DFT results

Task: estimate the r2SCAN meta-GGA result for a neutral Li monovacancy in Na2Li2HfO4 (C2/m, #12) (27 atoms per supercell).
Answer: total spin magnetic moment of the cell 1 μ_B and largest atomic spin magnetic moment 0.224 μ_B

Q: What does r²SCAN+rVV10 give for AgMg2AlSe4 (I-42m) (at 300 K)?
A: The intragranular κ_lat along the a axis (grain size 100 nm) is 1.4 W/(m·K), the κ_L ∥ b (within one 100 nm grain) is 1.4 W/(m·K) and the c-axis lattice thermal conductivity of a single 100 nm grain is 1.5 W/(m·K).

Q: What does PET-MAD-S 1.6+D3(BJ) (machine-learned potential) give for the (001) surface of monoclinic CsSnCl3 (P21/c) (15.3 Å film)?
A: The specific surface energy is 0.1 J m⁻².

Task: estimate the r²SCAN+rVV10 result for BaPdSnSb (Cmcm).
Answer: V_zz(Ba) 3.22 ×10²¹ V/m², Ba quadrupolar asymmetry parameter η_Q 0.25, modulus of the barium nuclear quadrupole coupling e²Qq/h 18.3 MHz, Ba NQR frequency ν_NQR (highest line) 9.27 MHz, V_zz(Pd) 0.59 ×10²¹ V/m² and Pd quadrupolar asymmetry parameter η_Q 0.04

Q: What does DFT-LDA give for La2Zn5Sn3 (P-4m2) (on the lattice of La2Zn5Ga3)?
A: The calculated bandgap energy is 0.0 eV.

Q: What does r2SCAN meta-GGA give for Pr3Rh4Sn13-type Yb3Co4Ge13?
A: The mean atomic volume is 16 Å3/atom.

Task: estimate the r2SCAN meta-GGA result for the 193Ir Mössbauer effect in Y4Mg3Ir (P4/mmm, #123).
Answer: Ir Mössbauer isomer shift with respect to iridium metal 1.67 mm/s

Q: What does r2SCAN meta-GGA give for La5NS4 (R-3m, #166)?
A: The bulk modulus is 91 GPa.

Q: What does r2SCAN meta-GGA give for Ba2CaB6O12 (R-3, #148)?
A: The bulk/shear modulus ratio is 2.17, the longitudinal sound velocity is 5.01 km s⁻¹, the transverse wave speed c_T is 2.68 km s⁻¹, the average acoustic velocity is 2.99 km s⁻¹, the T_Debye is 384 K and the theoretical minimum κ_L is 1.1 W/(m·K).

Task: estimate the HSE06 + SOC result for conduction electrons in BeZnSi2P4 (I-4, #82).
Answer: maximum S²σ/τ at 300 K 12 ×10¹⁰ W/(m K² s), maximum S²σ/τ at 600 K 33 ×10¹⁰ W/(m K² s) and maximum S²σ/τ at 900 K 60 ×10¹⁰ W/(m K² s)

Q: What does DD-RSH-CAM give for a substitutional Nb impurity at the Zr site in perovskite CaZrS3 (Pnma, #62)?
A: The donor level (0/+1) above E_v is 1.33 eV, the donor ionization energy (0/+1) is 0.89 eV, the acceptor ionization energy (-1/0) is 1.77 eV and the acceptor level (-1/0) below E_c is 0.45 eV.

Q: What does HSE06 + SOC give for conduction electrons in Ca11Al14O32 (C2, #5)?
A: The Seebeck coefficient S at T = 600 K and doping concentration 1e+18 cm⁻³ is -503 uV/K, the Seebeck coefficient S at T = 600 K and doping concentration 1e+19 cm⁻³ is -307 uV/K and the Seebeck coefficient S at T = 600 K and doping concentration 1e+20 cm⁻³ is -132 uV/K.